Simulation summary

formula  symmetry  functional  remark  net spin moment [μB per atom]
BVGe2  R3m, No. 160  DFT-PBEsol  not the ground state  0.79
Li8GdCu  Pmma, No. 51  DFT (r2SCAN)  the magnetic order is undecided  0.00
Ti4Ag7Ga5  P4/mmm, No. 123  r2SCAN+rVV10  -  0.00
K2BaP6  P6/mcc, No. 192  DFT-PBEsol  -  0.00
K2Cu4S3  P63/mcm  r2SCAN+rVV10  -  0.00
ordered CsI2.5Br0.5  R3m, No. 160  r2SCAN+rVV10  -  0.00
Rb3VF5  P4/mmm, No. 123  r2SCAN+U  -  0.00
half-Heusler LuPtSb  F-43m, No. 216  r2SCAN+rVV10  -  0.00
CuInSi2As4  I-4, No. 82  r2SCAN+rVV10  -  0.00
TaC (tantalum carbide)  P6_3/mmc, No. 194  DFT-PBE  -  0.00
NiTe2 (nickel ditelluride)  C2/c, No. 15  r2SCAN+rVV10  -  0.00
Rb2TeI2Cl4  I4/mmm, No. 139  r2SCAN+rVV10  -  0.00
Cs2MgBr2Cl2  Pnma, No. 62  HSEsol  -  0.00
K2RuSbO6  R3, No. 146  DFT (r2SCAN)  -  0.00
Lu2BiO4I  P4mm, No. 99  optB86b-vdW  -  0.00
TaMoS4  Pm, No. 6  r2SCAN+rVV10  -  0.00